DFT (PBEsol) predicts that MoN2 in P6_3/mmc, hexagonal has a unit cell volume (6 atoms) of 55.69 Å³ and a volume per atom of 9.282 Å³. PBEsol+D3(BJ) predicts that fluorite CdF2 has a unit cell volume of 153.0 Å³, a number of formula units Z of 4 and a volume per atom of 12.75 Å³. r2SCAN+U predicts that La3NpO4Cl4 in P4mm, tetragonal has a unit cell volume of 233.0 Å³ and a number of atoms in the cell of 12. r2SCAN meta-GGA gives ZrScRh10 in C2/m, monoclinic a unit cell volume of 350.9 Å³, a number of atoms in the cell of 24 and a volume per atom of 14.62 Å³. r2SCAN meta-GGA gives half-Heusler TiRhSb a unit cell volume of 227.9 Å³ and a number of atoms in the cell of 12. r2SCAN+rVV10 predicts that ScNbSe4 in P3, trigonal has a unit cell volume (Z = 12) of 1735 Å³. rev-vdW-DF2 predicts that Bi3InS6 in R3m has a unit cell volume (hexagonal axes, 30 atoms) of 757.2 Å³. DFT (PBEsol) gives pyrite-type GeN2 in Pa-3, cubic a unit cell volume (Z = 4) of 102.8 Å³. MACE-MPA-0 (machine-learned potential) gives Na2LiNb3O6 in Cm, monoclinic a unit cell volume (Z = 2) of 267.0 Å³. r2SCAN meta-GGA gives Bi2MnS4 in C2/m a unit cell volume (Z = 4) of 672.3 Å³. r2SCAN+rVV10 predicts that TlTiF4 in C2/c, monoclinic has a unit cell volume of 358.3 Å³, a number of atoms in the cell of 24 and a volume per atom of 14.93 Å³. DFT (PBEsol) predicts that chalcopyrite CuGaSe2 in I-42d has a unit cell volume of 344.4 Å³ and a number of formula units Z of 4. r2SCAN meta-GGA predicts that LiMn2TeO6 in Pc has a unit cell volume of 221.2 Å³ and a number of atoms in the cell of 20. HSE06 hybrid DFT predicts that NaP3O8 in C2/m, monoclinic has a unit cell volume (Z = 2) of 274.7 Å³. HSE06 hybrid DFT predicts that Ga6Al4As5P3Sb2 in C2 has a unit cell volume (40 atoms) of 929.0 Å³. r2SCAN+rVV10 gives RbZnBr3 in Cmc2_1, orthorhombic a unit cell volume (20 atoms) of 642.4 Å³.